formula; space group; system; theory; Seebeck coefficient with 10¹⁹ holes per cm³ at 600 K from the bands alone [μV/K]; conductivity mass with 10¹⁹ holes per cm³ at 600 K [mₑ]; complexity factor with 10¹⁹ holes per cm³ at 600 K; peak power factor with holes at 600 K for 10 fs [μW/(cm K²)]; peak power factor with holes at 600 K for 10 fs along the best axis [μW/(cm K²)]; ratio of the best axis's peak power factor with holes at 600 K to the worst axis's at that doping
HgS; Pnma; temperature: 600, bands: hse06, doping: 19; Boltzmann transport at a constant relaxation time (r2SCAN's bands fitted to HSE06's, with spin-orbit coupling); 545; 1.18; 5.0; 56.3; 109.9; 12.5